Calculated properties

compound; space group; functional; electron effective mass [m_e]
C8H7ClO3; P21; r2SCAN+rVV10; 23.00
NdS2; P2_1/c; r²SCAN; 0.38
KLaSi(CN2)4; P21212; r²SCAN; 3.60
CsMg4P2As; P4/mmm; PBEsol; 0.34
C17H18N2S2; P-1; r2SCAN+rVV10; 4.60
K2Al2O3F2; C2/m; r²SCAN; 0.51
K6CoSe4; P6_3mc; r2SCAN+rVV10; 3.30
HfZnPN; R-3m; r²SCAN; 0.71